CdHg6SeTe4S2 [Cm] by PET-OMat-S+D3(BJ) (machine-learned potential) → conventional cell volume 878.3 Å³, number of atoms in the cell 28, volume per atom 31.37 Å³